Computed values

In$_2$GaAl$_3$P$_6$ (P31m, no. 157) by TPSS (remark: doubtful: it includes the strain energy of another functional's geometry) -> energy of mixing from InAlP2 and GaAlP2 in the P3m1 structure -4.847 meV/atom